First-principles data

| Compound | Space group | Case | Method | Remark | Result |
|---|---|---|---|---|---|
| Eu₂DyNbO₆ | I4/m | - | r2SCAN | - | site moments without the 4f moments of Dy (Eu) 6.73 μB; site moments without the 4f moments of Dy (Nb) 0.07 μB |
| ZnBe₂Se₃ | Cc | Be-site Li, at (0.0, 0.25, 0.5) on Wyckoff site 4a, growth optimized to form this defect | r2SCAN with HSE06 band edges | - | formation energy with Fermi level in mid gap -0.24 eV |
| GdBi₂O₄I | P4/mmm | - | r2SCAN | - | mean Bader basin volume (Gd) 14.1 Å³; mean Bader basin volume (Bi) 20.6 Å³; mean Bader basin volume (O) 13.7 Å³; mean Bader basin volume (I) 40.5 Å³ |
| Cr₅GeB₂ | I4/mcm | - | r2SCAN | - | plasma frequency 1.24 eV; rms Fermi velocity 1.75 ×10⁵ m/s; resistivity times mean free path 63.0 ×10⁻¹⁶ Ω m²; lowest plasma frequency 1.12 eV; highest plasma frequency 1.29 eV; resistivity times mean free path along best axis 59.2 ×10⁻¹⁶ Ω m² |
| CsCl-type GdAg | Pm-3m | - | r2SCAN | - | bulk modulus 68 GPa |
| HfZrO4 | P-1 | Al on Hf's site | r2SCAN with HSE06 band edges | - | zero phonon line (electron capture at charge 0) 4.29 eV; relaxation energy (electron capture at charge 0) 1.21 eV; mean phonon energy (electron capture at charge 0) 53 meV; lower bound on the Huang Rhys factor (electron capture at charge 0) 23.0; classical barrier to nonradiative capture (electron capture at charge 0) 1.94 eV |
| Sb₂S₂Se | R-3m | external pressure of 4.5 GPa | optPBE-vdW | - | lowest optical phonon at the zone centre (negative if imaginary) 62.23 cm⁻¹ |
| InSbS₄ | Imma | - | r2SCAN | - | gap slope with pressure -41.2 meV/GPa; computed gap slope with log volume 1.68 eV; computed least direct gap slope with log volume 2.20 eV; hydrostatic bulk modulus 40.8 GPa |
| Pb₂SeTe | Pmm2 | uniaxial strain ε = +0.8% along [010] | PET-MAD-S 1.6 (machine-learned potential) | - | volume 33.3 Å³ per atom |
| W₅Si₆(105) surface | I4/mmm | - | r2SCAN | - | surface energy 2.61 J/m² |
| MgCdSn₂As₄ | I-4 | - | r2SCAN and r2SCAN+rVV10 | - | highest polar longitudinal frequency 299 cm-1 |
| HfTaNbC₂ | C2 | - | PBEsol | - | density of states within about 0.4 eV of the Fermi level 0.323 states/eV per atom; highest zone-centre vibration of the computed cell 702.1 cm⁻¹; energy of mixing from HfNb2C2 and HfTa2C2 in the Immm structure -1.873 meV/atom |
| CaPdGa2Ge | I4mm | - | HSE03 | without LO-TO splitting | highest zone-center phonon frequency 234 cm⁻¹ |
| ZnAl₁₀O₁₆ | R3m | Zn-on-Al antisite defect, at (0, 0, 0.62) on Wyckoff site 3a, growth optimized to form this defect | r2SCAN with HSE06 band edges | further charges may be stable | formation energy with Fermi level at valence band top (charge 0) 1.06 eV; formation energy with Fermi level at valence band top (charge -1) 2.35 eV |
| TiGeO₄ | I-4m2 | - | HSE06 | - | energy of mixing from TiO2 and GeO2 in the I41/amd structure 17.02 meV/atom |
| WCrRh₆ | P-6m2 | - | r2SCAN | - | shear modulus 130 GPa; Young's modulus 338 GPa; Poisson ratio 0.29; density 12.8 g/cm³; hydrostatic bulk modulus 272 GPa; universal anisotropy index 0.23 |